First-principles data

[DFT (r2SCAN)] Ba2IrO6 (P63mc): hull distance = 73 meV per atom, atomisation energy per atom = 4.90 eV atom⁻¹, N(EF) = 0.38 per eV per atom, bare Sommerfeld coefficient = 7.92 mJ/(mol K²), density = 7.08 g cm⁻³, energy of formation including the spin-orbit interaction = -1.776 eV atom⁻¹